First-principles data

When NbFeGe [P4/nmm] is calculated with r2SCAN, the Fe–Ge nearest-neighbor distance is 2.49 Å and the Nb–Ge nearest-neighbor distance is 2.66 Å.
We ran r2SCAN on the (001) surface plane of barium hexatitanate (BaTi6O13) [P-1] (terminated by BaO over 3 O, from the bulk band edges) and found that its surface ionization potential (IP) is 6.71 eV.
We ran r2SCAN shifted to the HSE06 gap on calcium magnesium silicide (CaMgSi) [F-43m] and found that its RI (long-wavelength limit) is 3.29, its high-frequency dielectric constant ε_∞ is 10.9, its real refractive index (589 nm) is 4.18, its photon energy at which the direct absorption coefficient reaches 1 μm⁻¹ is 1.69 eV, its theoretical E_onset − E_g is 0.61 eV and its photon energy at which the direct absorption coefficient reaches 10 μm⁻¹ is 1.80 eV.
We ran r2SCAN on Be4HfO6 [I-42m] and found that its total magnetic moment per atom is 0.00 Bohr magnetons per atom.
We ran r2SCAN on PtAu2 [C2/m] (under uniaxial strain of +2.4% in the [100] direction, other dimensions fixed) and found that its frequency of the lowest Γ-point optical mode (negative values denote imaginary frequencies) is 65.74 cm⁻¹.
When K4La3AcSe8 [R-3m] is calculated with r2SCAN+rVV10, the convex hull distance ΔE_hull is 3 meV atom⁻¹, the atomization energy per atom is 4.71 eV atom⁻¹, the crystal density is 4.59 g/cm3 and the formation energy per atom including spin-orbit coupling is -2.094 eV atom⁻¹.
When TiIr6Al5 [Immm] is calculated with r2SCAN, the Ti 3d contribution to N(E_F) in states per eV per Ti atom is 0.26, the Ir 5d contribution to N(E_F) in states per eV per Ir atom is 0.32 and the Al 3p contribution to N(E_F) in states per eV per Al atom is 0.076.
We ran r2SCAN on Sc2NiAg [Fm-3m] and found that its Sc 3d contribution to N(E_F) in states per eV per Sc atom is 0.76, its Ni 3d contribution to N(E_F) in states per eV per Ni atom is 0.51 and its Ag 4d contribution to N(E_F) in states per eV per Ag atom is 0.079.
When Sc4CoRu2Ga [R-3m] is calculated with r2SCAN, the E_form is -0.55 eV atom⁻¹.
We ran HSE06 on antifluorite potassium hexachlorostannate and found that its theoretical bandgap is 3.72 eV.
When Ti2Te [Pnnm] is calculated with r2SCAN, the total magnetic moment per atom is 0.00 Bohr magnetons per atom.
When Sc7Co2S2 [Imm2] is calculated with r2SCAN, the total magnetic moment per atom is 0.00 Bohr magnetons per atom.
When Y5IrS4 [I4/mmm] is calculated with r2SCAN, the bulk elastic modulus is 92 GPa.
We ran r2SCAN and PBEsol+U on EuIr2P2 [P3221] and found that its maximum squared thickness-shear coupling factor is 6.2 %, its maximum e_31,f of a clamped film is 1.77 C/m2 and its maximum piezoelectric energy-harvesting figure of merit (FOM) is 8.0 GPa.
We ran r2SCAN with HSE06 band edges on Li on Na's site in Na3As [P63/mmc] (site 2b at 0 0 0.25, in the growth that favours it most) and found that its ΔH_f (E_F = E_VBM + E_g/2) is 0.13 eV.
We ran r2SCAN on the (010) surface of VCr2Ga [Ama2] (ending in half a plane of Ga over VCr) and found that its electron work function is 4.54 eV.
When NiRhPtZn [I-4m2] is calculated with r2SCAN (remark: metallic, and in good metals electrons carry most of the heat), the bulk-to-shear modulus ratio is 2.90, the speed of sound (longitudinal) is 4.85 km/s, the shear sound velocity is 2.36 km/s, the average sound velocity is 2.65 km/s, the θ_D is 333 K and the κ_L,min is 0.95 W/mK.
We ran r2SCAN with HSE06 band edges on N on Si's site in Ba5Si2N6 [P212121] (site 4a at 0.19 0.38 0.15) and found that its zero-phonon energy for electron capture at a centre of charge 0 is 1.39 eV, its reorganization energy for electron capture by the q = 0 defect is 0.59 eV, its average phonon energy for electron capture in charge state 0 is 55 meV, its lower bound on the HR factor for electron capture at charge 0 is 10.6 and its E_em (radiative e⁻ capture, initial charge 0) is 0.80 eV.
We ran HSE06 on Mg2HgZn5Se8 [P3m1] (+1.5% uniaxial strain along [11-20]) and found that its frequency of the lowest Γ-point optical mode (negative values denote imaginary frequencies) is 18.73 cm⁻¹.
We ran r2SCAN on Sc2PtZn [P4/mmm] and found that its bare intraband plasma frequency ħω_p is 4.73 eV, its minimum unscreened ħω_p over polarizations is 4.35 eV, its energy of the lowest plasmon mode is 12.92 eV, its LSPR quality factor −ε′/ε″ (λ = 633 nm) is 0.39, its total solar absorptance of an opaque surface is 43 % and its daylight transmittance of a 10 nm film is 39 %.
When Mg6NiRh5 [Immm] is calculated with r2SCAN (remark: metallic, and in good metals electrons carry most of the heat), the bulk-to-shear modulus ratio is 1.92, the speed of sound (longitudinal) is 5.53 km/s, the shear sound velocity is 3.06 km/s, the average sound velocity is 3.41 km/s, the θ_D is 416 K and the κ_L,min is 1.1 W/mK.
When AlSiPS [P3m1] is calculated with r2SCAN+rVV10, the shear modulus of elasticity is 22.7 GPa, the E-modulus is 56.5 GPa, the ν is 0.25, the crystal density is 2.29 g/cm3, the bulk modulus (K) is 25.8 GPa and the universal anisotropy index A^U is 8.5.
We ran r2SCAN with hybrid band edges on amorphous Al0.6Be0.4O1.3 on GaN (remark: a learned potential made the glass) and found that its valence band offset (barrier for holes) is 1.807 eV.
When Cr2Ru3Al(21-32) surface [P-3m1] is calculated with r2SCAN, the E_surf is 2.72 J m-2.
We ran LDA on BeAgVO4 [I-4] and found that its static dielectric constant is 8.5.
When Tl3Sr2NpS6 [C2/m] is calculated with r2SCAN+rVV10, the DOS effective mass m_d* of the conduction band is 9.9 m0, the effective density of states in the conduction band at 300 K is 7.8e+20 per cm³, the separation between the lowest conduction band and the next one of the same spin is 0.08 eV, the effective mass of a hole (m*_h) is 1.0 m0, the effective hole mass for density of states calculations is 1.1 m0 and the effective density of states in the valence band at 300 K is 2.7e+19 per cm³.
When SrMg2Ag4 [I4/mmm] is calculated with r2SCAN, the reflectance at 450 nm is 69 %, the reflectance at 550 nm is 77 %, the reflectance at 633 nm is 81 % and the reflectance at 650 nm is 81 %.
When LaBiSc2O6 [R3] is calculated with PBEsol, the frequency of the lowest Γ-point optical mode (negative values denote imaginary frequencies) is 95.34 cm⁻¹.
When ScLa2Zn3 [P4/mmm] is calculated with PET-MAD-S 1.6 (machine-learned potential), the VRH shear modulus G is 22.41 GPa, the E_VRH is 58.87 GPa, the c11 is 64.06 GPa, the c12 is 41.06 GPa, the c13 is 46.42 GPa and the c33 is 86.27 GPa.
When SrCa2InN [P4/mmm] is calculated with r2SCAN+rVV10, the Sr 4d contribution to N(E_F) in states per eV per Sr atom is 0.40, the Ca 3d contribution to N(E_F) in states per eV per Ca atom is 0.24, the In 5s contribution to N(E_F) in states per eV per In atom is 0.017, the In 5p contribution to N(E_F) in states per eV per In atom is 1.04 and the N 2p contribution to N(E_F) in states per eV per N atom is 0.18.
When Zr2Co3Al [P6_3/mmc] is calculated with r2SCAN, the bulk elastic modulus is 134 GPa.
When ThCo2As2 [P4/nmm] is calculated with r2SCAN, the total magnetic moment per atom is 0.00 Bohr magnetons per atom.